According to r²SCAN+D4, without spin-orbit coupling, averaged at 300 K, bismuthinite (Bi₂S₃) has a mean hole mass of 1.41 mₑ.